DFT results

YNiAl2 in Cmcm
functional: BLYP
conventional cell volume: 296.6 Å³
number of atoms in the cell: 16
volume per atom: 18.54 Å³

SrMgVN3 in C2/c
functional: r2SCAN
conventional cell volume (48 atoms): 596.2 Å³

BiNi6V in P4/mmm, No. 123
functional: HSE06
unit cell volume: 97.24 Å³
number of formula units Z: 1
volume per atom: 12.16 Å³

Sn4Cd8Ge4SbP15 in P1, No. 1
functional: r2SCANh
cell volume V (32 atoms): 777.9 Å³

Bi2VZr3Ti3 in P-62m, No. 189
functional: r2SCAN+SOC
conventional cell volume: 187.4 Å³
number of formula units Z: 1
volume per atom: 20.82 Å³

Ni5Rh4Co2 in P-1, No. 2
functional: PBEsol
unit cell volume: 128.6 Å³
number of formula units Z: 1
volume per atom: 11.69 Å³

KCaYP2O8 in P6_4, No. 172
functional: r2SCAN
volume of the unit cell: 524.2 Å³
number of atoms in the cell: 39
volume per atom: 13.44 Å³

NbZr2HfS8 in I4/mmm, No. 139
functional: MACE-MPA-0 (machine-learned potential)
cell volume V: 477.4 Å³
number of atoms in the cell: 24
volume per atom: 19.89 Å³

V3B4 in Immm
functional: r2SCAN+rVV10+SOC
conventional cell volume (14 atoms): 117.6 Å³

Sn3IrCa in I4mm, No. 107
functional: PET-OMat-S (machine-learned potential)
volume of the conventional unit cell: 259.3 Å³
number of formula units Z: 2

CoSc2 in I4/mcm, No. 140
functional: r2SCAN
unit cell volume (12 atoms): 225.2 Å³
volume per atom: 18.77 Å³

AlB5N6 in P-6m2, No. 187
functional: LDA
cell volume V: 114.4 Å³
number of atoms in the cell: 12
volume per atom: 9.531 Å³